## As2Te3O11 (P-1), (010)-oriented surface, O (out of AsTeO) termination above O, O, AsTe (out of AsTeO) and O, from the bulk band edges
r²SCAN+rVV10 results
conduction band minimum below the vacuum level: 3.76 eV

## Bi3AcS6 (P2_1/m), S_Bi center, Wyckoff 2e, x = 0.34, y = 0.25, z = 0.9
DFT-HSE06 results
charge-state transition level (+1/−1) referenced to the VBM: 1.08 eV
charge-state transition level (+1/−1) under the CBM: 0.96 eV

## CuTlK2Cl6 (I4/m)
r²SCAN+rVV10 results
Fermi-level density of states g(EF) in the presence of SOC: 0.12 per eV per atom

## Al2Fe2YB (P4/mmm)
DFT-r2SCAN results
stiffness matrix element C11: 262 GPa
stiffness matrix element C12: 25.2 GPa
stiffness matrix element C13: 45.0 GPa
stiffness matrix element C33: 216 GPa
stiffness matrix element C44: 84.3 GPa
stiffness matrix element C66: 68.9 GPa

## Pt2PdRh8 (C2/m)
DFT-r2SCAN results
electric field gradient Vzz at Pd: -0.36 ×10²¹ V/m²
magnitude of CQ(Pd): 5.79 MHz
highest nuclear quadrupole resonance frequency of palladium: 1.56 MHz

## Au3Pt (Pmmm), neutral V_Au center (next to 10 Au and 2 Pt), 32-atom simulation cell
AM05 results
density of states within about 0.4 eV of the Fermi energy: 0.465 states/eV per atom

## Cu2In3Ga9 (Immm)
DFT-r2SCAN results
unscreened free-electron (Drude) plasma energy: 6.65 eV
unscreened plasma energy (minimum over polarisation directions): 6.18 eV
lowest bulk plasmon energy: 13.19 eV
−Re(ε)/Im(ε) at a wavelength of 633 nm: 1.3
absorptance averaged over the solar spectrum in the opaque limit: 16 %
fraction of daylight transmitted by a 10-nm-thick film: 10 %

## YMoB4 (Pbam), (100) surface, ending in B (out of YMoB) over B, YMo (out of YMoB), B, B, B, B, YMoB, B, B, YMoB and B
DFT-r2SCAN results
workfunction: 4.30 eV

## I4/mcm TiSb2(101) on P-4m2 HgCdTe2(100) [zincblende (110)]
r²SCAN+rVV10 with HSE06 band edges results
remark: this method failed a lab check: a barrier's change between two metals on one substrate
electron barrier height: -0.26 eV
hole barrier height: 0.70 eV

## fluorite-type purple plague
DFT-r2SCAN results
average linear thermal expansivity at T = 300 K: 10.2 10⁻⁶/K
linear thermal expansivity α averaged over the range 300–1000 K: 11.0 10⁻⁶/K
mean linear CTE at 300 K (full QHA): 10.8 10⁻⁶/K
average Gruneisen parameter at 300 K: 1.69
thermal pressure coefficient γV at 300 K: 3.6 MPa/K
relative volume increase due to zero-point motion: 0.53 % of volume

## Au3NiY4 (Pmm2)
DFT-r2SCAN results
ε2^inter(0.5 eV): 74
ε2^inter(0.75 eV): 58
ε2^inter(1 eV): 37
ε2^inter(1.25 eV): 27
ε2^inter(1.5 eV): 20
ε2^inter(2 eV): 14

## MoRb2OCl5 (I4mm), under biaxial strain of -1% in the (110) plane
SevenNet-l3i5 (machine-learned potential) results
strain-induced change in total energy: 0.313 meV per atom
mean in-plane normal stress in the tension-positive convention: -0.175 GPa

## La3As2Se (P-3m1)
r²SCAN+rVV10 results
La 5d projected DOS at the Fermi level (states/eV per La atom): 0.44
La 4f projected DOS at the Fermi level (states/eV per La atom): 0.072
As 4s projected DOS at the Fermi level (states/eV per As atom): 0.001
As 4p projected DOS at the Fermi level (states/eV per As atom): 0.065
Se 4p projected DOS at the Fermi level (states/eV per Se atom): 0.042

## Li7NbO6 (R3), (0001) surface, ending in 3 Li over 3 O and Nb, from the bulk band edges
DFT-r2SCAN results
conduction band minimum below the vacuum level: 0.33 eV

## Ca2PtGe2 (C2/m)
DFT-r2SCAN results
rigidity modulus: 41.9 GPa
Young's modulus: 105 GPa
Poisson's ratio: 0.26
density: 6.44 g cm⁻³
B: 71.8 GPa
universal elastic anisotropy index: 0.24

## La2YTe3 (Immm)
r²SCAN+rVV10 results
ε2^inter(0.5 eV): 13
ε2^inter(0.75 eV): 4.3
ε2^inter(1 eV): 2.8
ε2^inter(1.25 eV): 2.6
ε2^inter(1.5 eV): 3.0
ε2^inter(2 eV): 3.5

## URb2I4Cl2 (C2/m)
r²SCAN+U shifted to the HSE06 gap results
calculated absorption onset relative to the band gap: 0.27 eV
photon energy hν at the 10 per micron onset of direct absorption: 4.27 eV
589 nm absorption coefficient due to k-conserving transitions: 0.00 per μm
ideal solar cell efficiency η (thickness L = 0.5 μm, direct absorption): 6.6 %

## Ag7Pd2 (P-31m), (0001)-oriented surface, slab thickness = 6.9 Å
EAM (force field) results
surface energy σ: 0.84 J m-2

## ThAc3Cs3Se8 (R-3m)
r²SCAN+rVV10 results
closest Th–Se contact distance: 2.94 angstrom
closest Ac–Se contact distance: 3.10 angstrom
closest Cs–Se contact distance: 3.65 angstrom

## cesium carbonate (Cs2CO3) (Pnma)
DFT-r2SCAN results
average Bader volume of Cs: 35.4 Å3
average Bader volume of C: 3.5 Å3
average Bader volume of O: 17.4 Å3

## Fe8NbTi3 (R3m)
DFT-r2SCAN results
mean atoms-in-molecules (AIM) charge on Ti: 1.30 e
mean atoms-in-molecules (AIM) charge on Nb: 0.82 e
mean atoms-in-molecules (AIM) charge on Fe: -0.59 e

## Ba3Te2O9 (P6_3/mmc), As_Te center
r²SCAN with HSE06 band edges results
remark: further charges may be stable
charge-state transition level (0/−1) referenced to the VBM: 1.55 eV
charge-state transition level (0/−1) under the CBM: 2.95 eV

## AlZn4Ag (C2/c)
DFT-r2SCAN results
rigidity modulus: 32.3 GPa
Young's modulus: 83.8 GPa
Poisson's ratio: 0.30
density: 7.12 g cm⁻³
B: 54.9 GPa
universal elastic anisotropy index: 3.6

## Ga2Na2S3Se (C2)
r²SCAN+rVV10 results
remark: doubtful: it includes the strain energy of another functional's geometry
ΔEf: -1.13 eV per atom

## indium vanadate (InVO4) (I4_1/a)
DFT-PBEsol results
calculated band gap: 1.60 eV

## C10H8AgCuN5O8 (P-1)
r²SCAN+rVV10 results
electron DOS effective mass: 10 m_0
CB effective density of states at 300 K: 8.5e+20 cm⁻³
energy of the next same-spin conduction band above the lowest conduction band: 0.22 eV
absolute energy difference between the majority- and minority-spin conduction band edges: 0.20 eV
effective mass of holes: 18 m_0
hole density-of-states effective mass: 6.9 m_0

## Ag2GeTe2Se (Cmc2_1)
r²SCAN+rVV10 shifted to the HSE06 gap results
refractive index n along [100] at λ = 589 nm: 3.07
RI at 589 nm (along b): 2.92
refractive index along the c axis at 589 nm: 3.60

## double perovskite TaInSr2O6, La_Sr center
r²SCAN with HSE06 band edges results
zero-phonon line energy E_ZPL for capture of a hole by the defect with charge 0: 4.98 eV
reorganisation energy λ for hole capture by a centre of charge 0: 1.05 eV
average phonon energy for hole capture in charge state 0: 69 meV
lower-bound Huang-Rhys factor for capture of a hole by the defect with charge 0: 15.1
classical barrier ΔEb for non-radiative hole capture in the 0 charge state: 3.69 eV
PL peak position for radiative hole capture by the 0 charge state: 3.93 eV

## AlNb4SiC2 (P-6m2)
DFT-PBEsol results
density of states within about 0.2 eV of the Fermi energy: 0.331 states/eV per atom
modulus of rigidity (Hill average): 113.2 GPa
Young's modulus (Voigt–Reuss–Hill average): 285.4 GPa
elastic modulus C11: 311.6 GPa
elastic modulus C12: 118.8 GPa
elastic modulus C13: 155.2 GPa

## Sc3MnSe6 (R3)
DFT-r2SCAN results
electric field gradient Vzz at Mn: -0.20 ×10²¹ V/m²
EFG asymmetry parameter η at the Mn site: 0.00
magnitude of CQ(Mn): 1.61 MHz
highest nuclear quadrupole resonance frequency of manganese: 0.484 MHz

## lanthanum selenite (La2(SeO3)3) (Pnma), Cl_O center, Wyckoff 4c, x = 0.16, y = 0.25, z = 0.07, in the chemical potential limit that most favors the defect
r²SCAN with HSE06 band edges results
formation energy at the VBM for charge state +1: -0.96 eV
formation energy at the VBM for charge state 0: 0.82 eV
formation energy at the VBM for charge state -1: 3.43 eV

## NaGe2N3 (Cmc2_1)
DFT-r2SCAN results
κL along the highest-κ direction at 300 K (r2SCAN, BTE): 32.78 W/(m K)